When MgZnZr6O2 (magnesium zinc zirconium oxide) (No. 225) is calculated with DFT-HSE06 (remark: doubtful: the cell and its end members may not have kept one structure), the E_mix (ref. MgZr3O and ZnZr3O, both Pm-3m) is 6.529 meV per atom.